Calculated properties

Sn$_2$In$_4$Ba$_3$ in C2/m was studied in r2SCAN meta-GGA, where its Drude plasma frequency equals 2.02 eV, its RMS Fermi velocity equals 4.03 ×10⁵ m/s, its product of resistivity and mean free path equals 51.4 ×10⁻¹⁶ Ω m², its minimum unscreened plasma frequency equals 1.62 eV, its ħω_p (max) equals 2.19 eV and its best-axis ρλ equals 42.0 ×10⁻¹⁶ Ω m².
Within r²SCAN with HSE06 band edges, a F-for-O substitution in MoNdO$_4$Br in P-1 (site 2i at 0.19 0.43 0.7) (remark: further charges may be stable; 4f levels left out) is found to have a (1+/0) defect level above the top of the valence band of 2.08 eV and a (1+/0) defect level below the bottom of the conduction band of 0.98 eV.
TiNp$_2$Li$_3$S$_6$ in C2/m was studied in r2SCAN meta-GGA, where its mean energy of the filled sulfur 3p states measured from the valence band edge equals -3.47 eV.
Within optB88-vdW, Zr$_4$N$_3$ in Cmmm is found to have a near-Fermi-level density of states (DOS, window half-width ≈ 0.2 eV) of 0.410 states/eV per atom.
Within HSE06 hybrid DFT, a (100) slab of AlNaTe$_2$ in I4/mcm (Te termination above NaAl, from the bulk band edges) is found to have a surface ionization energy of 6.00 eV.
the GaSb(110)/cubic CdSe(110) interface was studied in HSE06 hybrid DFT, where its valence band offset E$_v$(film) − E$_v$(substrate) equals 1.48 eV.
Within r2SCAN meta-GGA, Al$_3$Au$_2$RhZr$_2$Hf in Amm2 is found to have a mean atoms-in-molecules (AIM) basin volume for Hf of 14.4 Å³, a mean atoms-in-molecules (AIM) basin volume for Zr of 14.4 Å³, a mean atoms-in-molecules (AIM) basin volume for Rh of 31.0 Å³, a mean atoms-in-molecules (AIM) basin volume for Au of 30.2 Å³ and a mean atoms-in-molecules (AIM) basin volume for Al of 8.9 Å³.
Within r2SCAN meta-GGA, a (100)-oriented slab of AlAu$_2$Ca$_2$ (about 15 Å thick (on the ordered crystal's own axes), with Hg for the outermost Au) is found to have an electron work function of 2.80 eV.